## zinc tantalate [Imm2]
r²SCAN results
remark: without LO-TO splitting
highest optical phonon frequency at Γ: 936 cm^-1

## Cl7 Cs1 Ti2 [P21/m]
r²SCAN+U+rVV10 results
remark: without LO-TO splitting
highest optical phonon frequency at Γ: 404 cm^-1